{"compound": "C14H10N4O4", "space_group": "P-1, #2", "system": "-2.4% uniaxial strain along [100]", "method": "r2SCAN+D3(BJ)", "maximum first-shell bond length around carbon [Å]": 1.424}
{"compound": "C16H8Br8GaS4Se8", "space_group": "C2/c, #15", "system": "+0.5% uniaxial strain along [001]", "method": "r2SCAN+D3(BJ)", "maximum first-shell bond length around carbon [Å]": 1.358}